Zr2Cr3Si [Cmcm]
functional: r²SCAN
unit cell volume: 392.6 Å³
number of formula units Z: 4

CoWP2 [P63/mmc]
functional: HSE
volume of the unit cell (Z = 2): 102.9 Å³

K4Ag2SbBi [Amm2]
functional: PBEsol+U
unit cell volume: 542.6 Å³
number of atoms in the cell: 16
volume per atom: 33.91 Å³

KZn4As3 [P4/mmm]
functional: PET-OMat-S (machine-learned potential)
volume of the conventional unit cell: 181.7 Å³
number of formula units Z: 1

InGaSn5 [P4/mmm]
functional: r²SCAN
unit cell volume: 187.5 Å³
number of formula units Z: 1

NbNi2Ru [P4/mmm]
functional: r²SCAN
volume of the conventional unit cell: 51.60 Å³
number of formula units Z: 1

Pb2HfSnO6 [I4/m]
functional: GGA-PBEsol
volume of the unit cell (20 atoms): 270.9 Å³

WGeSi [I4mm]
functional: GGA-PBEsol
cell volume V: 84.74 Å³
number of atoms in the cell: 6

Y2Co2O7 [Fd-3m]
functional: r²SCAN
unit cell volume: 944.2 Å³
number of formula units Z: 8

NbWMo2 [Imm2]
functional: HSE12s
unit cell volume (Z = 2): 127.7 Å³

Sr2HfSnO6 [P4/mmm]
functional: GGA-PBE
cell volume V: 140.9 Å³
number of formula units Z: 1

MgMo5Te8 [F-43m]
functional: GGA-PBEsol
cell volume (Z = 4): 1458 Å³

Pb2AlGa3O8 [P1]
functional: SevenNet-l3i5 (machine-learned potential)
unit-cell volume: 217.5 Å³
number of atoms in the cell: 14
volume per atom: 15.53 Å³

indium(III) arsenide
functional: PET-OMat-S (machine-learned potential)
conventional cell volume (8 atoms): 237.4 Å³

Mg4SeSTe2 [Ama2]
functional: PET-MAD-S 1.6 (machine-learned potential)
unit cell volume (32 atoms): 920.8 Å³

Pb3Gd2Zr3O12 [Im-3m]
functional: r²SCAN
unit-cell volume (80 atoms): 1179 Å³
volume per atom: 14.74 Å³

GeBiSbSe4 [Pm]
functional: rev-vdW-DF2
volume of the unit cell (14 atoms): 373.2 Å³

NaLiZn2P2 [P63mc]
functional: r2SCAN+rVV10
unit cell volume: 222.7 Å³
number of formula units Z: 2

ScMgRhSn [F-43m]
functional: GGA-PBEsol
conventional cell volume (16 atoms): 278.7 Å³

actinium oxychloride [P4/nmm]
functional: MACE-MPA-0 (machine-learned potential)
volume of the unit cell: 131.1 Å³
number of formula units Z: 2

ScNbMoGa [Cmm2]
functional: r²SCAN
unit-cell volume: 140.7 Å³
number of formula units Z: 2
volume per atom: 17.59 Å³

Y2Pd2O7 [Fd-3m]
functional: r²SCAN
unit cell volume (Z = 8): 1043 Å³

Nb3Ta2Mo4 [P-3m1]
functional: rev-vdW-DF2
cell volume V: 150.2 Å³
number of atoms in the cell: 9

TaWMo2Ge4Si4 [Imm2]
functional: MACE-MPA-0 (machine-learned potential)
unit-cell volume (24 atoms): 350.3 Å³

Ba3As2O8 [R-3m]
functional: GGA-PBEsol
unit cell volume (hexagonal axes): 606.0 Å³
number of formula units Z: 3
volume per atom: 15.54 Å³

Ba2Ti3Se8 [C2/m]
functional: r2SCAN+rVV10
unit cell volume: 727.5 Å³
number of atoms in the cell: 26

β-zirconium monosilicide
functional: r²SCAN
volume of the unit cell: 140.9 Å³
number of formula units Z: 4
volume per atom: 17.62 Å³

Mn2Fe3Co7 [Fmmm]
functional: PET-OMat-S (machine-learned potential)
unit cell volume (48 atoms): 504.6 Å³

Ba3Sc2O5Cl2 [I4/mmm]
functional: r2SCAN+rVV10
volume of the unit cell (Z = 2): 430.6 Å³
volume per atom: 17.94 Å³

Y2OBr2 [R-3m]
functional: vdW-DF3-opt2
volume of the conventional unit cell (hexagonal axes, 15 atoms): 328.2 Å³

AgNiPdF5 [Pm]
functional: r2SCAN+U
unit cell volume (8 atoms): 107.9 Å³

Ge2Si3 [C2/m]
functional: r²SCAN
cell volume: 421.6 Å³
number of atoms in the cell: 20